Computed values

compound & symmetry & case & theory & remark & result \\
\hline
Cu2 Si1 & C2/m & - & r2SCAN & - & real dielectric function ε$_{1}$(633 nm) -6.0; ε$_{2}$ at 633 nm 24 \\
V3 W1 Zr2 & R-3m & - & LDA & - & average DOS within approximately ±0.4 eV of the Fermi level 1.399 states/eV per atom \\
KB3N2H12 & Cmcm & - & r2SCAN & - & density-of-states mass of conduction electrons 0.84 m_0; effective conduction band density of states (300 K) 1.9e+19 per cm³; E$_{CB2}$ − E$_{CB1}$ 0.00 eV; hole mass 2.0 m_0; hole density-of-states effective mass 2.8 m_0; valence band effective density of states N$_{v}$ at 300 K 1.2e+20 per cm³ \\
ZrTe & P-6m2 & +1.6% biaxial strain in the (10-10) plane & HSE06 & without LO-TO splitting & highest Γ-point phonon frequency 206 cm-1 \\
Ba3 Ge4 In2 Zn2 & P-3m1 & - & r2SCAN & - & number of 5p electrons per barium atom in filled states 6.0; barycentre of the filled part of the Ba 5p band referenced to the Fermi energy -13.87 eV; number of 3d electrons per zinc atom in filled states 10; barycentre of the filled part of the Zn 3d band referenced to the Fermi energy -7.43 eV; number of 5s electrons per indium atom in filled states 1.1; barycentre of the filled part of the In 5s band referenced to the Fermi energy -6.15 eV \\
Ta3S4 & P63/m & (0001) surface, 6.6 Å film & PBEsol & - & average DOS within approximately ±0.2 eV of the Fermi level 0.463 states/eV per atom \\
B4 Ni1 V4 & Immm & - & r2SCAN & - & rigidity modulus 202 GPa; elastic modulus (E) 487 GPa \\
Cu1 Nb13 O33 & C2/m & - & r²SCAN + SOC & - & r2SCAN-calculated gap including spin-orbit effects 1.00 eV \\